DFT results

Compound & Symmetry & System & Theory & Remark & Result \\
\hline
I₈BrCl₃ & P1 & - & optB86b-vdW & doubtful: it includes the strain energy of another functional's geometry & mixing enthalpy with respect to C2 I₂Br and C2 I₂Cl 0.580 meV per atom \\
Sr₂Ga₃Ge (111) surface & Fmmm & - & RPBE & - & C adsorption energy (RPBE) 3.46 eV \\
RbYTiS4 & P21/m & - & DFT-HSE06 & - & calculated band gap 3.04 eV \\
AlP (110) (F4̄3m) with a Si (110) (Fd3̄m) overlayer & - & - & r2SCAN+rVV10 & - & work of separation W_sep 2.73 J/m²; minimum interfacial distance 2.29 Å; interface dipole 0.402 eV \\
CsRbAsBr5 & Imm2 & - & DFT-PBEsol & - & hole effective mass mh* harmonically averaged over directions 1.902 mₑ; VRH shear modulus G 5.91 GPa; Young's modulus (Voigt–Reuss–Hill average) 14.93 GPa; highest Γ-point phonon frequency of the simulation cell 270.4 cm-1; mixing enthalpy with respect to I4mm Cs₂AsBr₅ and I4mm Rb₂AsBr₅ 1.838 meV per atom; VRH Poisson's ratio 0.264 \\
Ca₄PdO₆ & R3̄c & - & phonons at Γ and the response to a field (r2SCAN) & - & static permittivity entered in the AMSET transport calculation 15.8; polar phonon effective energy ħω_eff 54 meV \\
Sr₃Cu₂O₅ (110) surface & Immm & Sr₃Cu₂O₃-terminated, with 2 O beneath, from the bulk band edges & DFT-r2SCAN & - & surface IP 3.38 eV \\
Ag₂InGeSe₄ & Pmn2₁ & - & r2SCAN+rVV10 & - & elastic modulus c44 9.7 GPa; elastic modulus c55 11.9 GPa; elastic modulus c66 9.9 GPa \\
LaNi₄Ga & Cmmm & - & DFT-HSE06 & - & E_f -0.42 eV/atom \\
ScSi₂ (scandium disilicide) & Cmcm & in the ScGe₂ lattice & HSEsol & - & DOS within ~0.2 eV of EF 0.313 states/eV per atom \\
Sr₂Mn₃Bi₂O₂ & I4/mmm & ferromagnetically ordered & DFT-r2SCAN & - & DOS within ~0.4 eV of EF 0.402 states/eV per atom; spin polarization ratio near the Fermi energy -31.54 %; highest spin magnetic moment among all atomic sites 4.165 Bohr magnetons \\
MgAgInAl & Cm & - & MACE-MPA-0 (machine-learned potential) & - & VRH shear modulus G 16.86 GPa; Young's modulus (Voigt–Reuss–Hill average) 45.52 GPa; single-crystal elastic constant C11 82.43 GPa; single-crystal elastic constant C12 47.83 GPa; single-crystal elastic constant C13 33.15 GPa; single-crystal elastic constant C33 68.10 GPa \\